First-principles data

With DFT-PBE, we obtain for tetragonal Ba3Mn4Rh2As6 (I4/mmm) (transition: Néel) a magnetic energy difference E_disordered − E_ordered of 207 meV per spin, a fraction of the local moment magnitude retained in the spin-disordered state of 97 % and a change in pressure from ordered to disordered local moments of -0.3 GPa. With a cell of disordered spins (PBE+U), we obtain for monoclinic Gd2Sc2OsCl4 (Cc) (transition: Néel) a magnetic energy difference E_disordered − E_ordered of 5 meV per spin, a fraction of the local moment magnitude retained in the spin-disordered state of 100 % and a change in pressure from ordered to disordered local moments of 0.0 GPa. With DFT-PBE, we obtain for orthorhombic MnRhAs (Pnma) (transition: Curie) a magnetic energy difference E_disordered − E_ordered of 117 meV per spin, a fraction of the local moment magnitude retained in the spin-disordered state of 102 % and a change in pressure from ordered to disordered local moments of 1.4 GPa.